polar orthorhombic ZrO2 / rigid-ion Morse (force field) / volume of the conventional unit cell: 137.0 Å³ / number of atoms in the cell: 12
In4PAs2Sb in P-4m2 / DFT-r2SCAN / conventional cell volume (8 atoms): 234.8 Å³
hexagonal BaCaOS in P63mc / DFT-HSE06 / unit-cell volume (8 atoms): 207.2 Å³
orthorhombic Ti4Cu2Al3Pt in Amm2 / EAM (force field) / unit cell volume (Z = 2): 318.3 Å³ / volume per atom: 15.92 Å³
trigonal VMoN2 in P-3m1 / WC / volume of the unit cell: 36.65 Å³ / number of atoms in the cell: 4
trigonal Ta4CuC in P-3m1 / DFT-r2SCAN / unit cell volume: 92.34 Å³ / number of atoms in the cell: 6
trigonal GaAl2P2As in P3m1 / DFT-PBEsol / cell volume V: 126.9 Å³ / number of formula units Z: 1
monoclinic K2SnBr4 in C2/m / rev-vdW-DF2 (remark: doubtful: it relaxed to a cell whose proportions differ from the given one's by over 8%) / unit cell volume: 487.0 Å³ / number of atoms in the cell: 14 / volume per atom: 34.79 Å³